Au (111)/La2SiO5 (−101) was studied in r²SCAN+rVV10 with HSE06 band edges, where its n-type Schottky barrier height equals 3.56 eV.
A random alloy of LaTi0.25Cr0.75O3 in Pnma was studied in hybrid DFT (HSE06), where its calculated energy gap equals 2.10 eV.
The Mössbauer signal from 119Sn nuclei in rhombohedral NiPd2Sn4 intermetallic in R-3m was studied in DFT (r2SCAN), where its mean IS (vs. CaSnO3 or SnO2) equals 2.03 mm/s.
Within DFT (r2SCAN), the Sn_In–O_i complex in bixbyite indium oxide in Ia-3 is found to have a binding energy E_b (energy cost of separating the pair) for (Sn_In–O_i)^{•} from Sn_In^{•} + O_i^{×} of 0.05 eV and a binding energy E_b (energy cost of separating the pair) for (Sn_In–O_i)′ from Sn_In^{•} + O_i′′ of 0.89 eV.
trigonal rubidium lithium zinc fluoride (Rb3LiZn2F8) in P-3m1 was studied in DFT (r2SCAN), where its number of electrons in occupied 4p states per Rb atom equals 6.0, its occupied Rb 4p band center relative to the valence band maximum equals -7.26 eV, its number of electrons in occupied 3d states per Zn atom equals 9.9, its occupied Zn 3d band center relative to the valence band maximum equals -2.74 eV, its number of electrons in occupied 2p states per F atom equals 5.8 and its occupied F 2p band center relative to the valence band maximum equals -1.47 eV.
Within DFT (r2SCAN), SrLa4Pd4 in I4/m is found to have a CIELAB lightness L* of 72, a CIELAB a* (+ red, − green) of 7, a b* value of 2 and a chroma C* of 7.
InTeSe3 in P21/m was studied in HSE06 with spin–orbit coupling, where its thermoelectric power of the undoped crystal at 300 K equals 1 μV K⁻¹, its thermoelectric power of the undoped crystal at 600 K equals 6 μV K⁻¹ and its thermoelectric power of the undoped crystal at 900 K equals 13 μV K⁻¹.
orthorhombic rubidium tetrachlorocuprate (Rb2CuCl4) in Cmce was studied in r²SCAN0, where its elastic constant C33 equals 30.4 GPa, its elastic constant C44 equals 14.6 GPa and its elastic constant C66 equals 5.6 GPa.
Within DFT (r2SCAN), monoclinic zirconium zinc silicide (Zr2ZnSi) in P21/m is found to have a formation enthalpy of -0.68 eV/atom.
tetragonal ScTiSn intermetallic in P4/nmm was studied in DFT (r2SCAN), where its Sc 3d projected DOS at the Fermi level (states/eV per Sc atom) equals 1.14, its Ti 3d projected DOS at the Fermi level (states/eV per Ti atom) equals 0.54, its Sn 5s projected DOS at the Fermi level (states/eV per Sn atom) equals 0.002 and its Sn 5p projected DOS at the Fermi level (states/eV per Sn atom) equals 0.086.
Within r²SCAN with HSE06 band edges, a N_O center in triclinic Na2Ba2UO2S4 in P-1 (in the growth environment that most promotes this defect) (remark: further charges may be stable) is found to have a formation energy with the Fermi level at midgap of 2.15 eV.
Within rev-vdW-DF2, the (110) surface plane of cubic Nb2MoCo intermetallic in Fm-3m (t_film = 8.8 Å) is found to have an electron work function of 4.70 eV.